{"formula": "monoclinic intermetallic PtSnBi", "sg": "P2/m", "xc": "r²SCAN", "bulk modulus [GPa]": 89}
{"formula": "ZrNi/Si(111)", "xc": "r²SCAN", "interface energy [J/m²]": -0.60}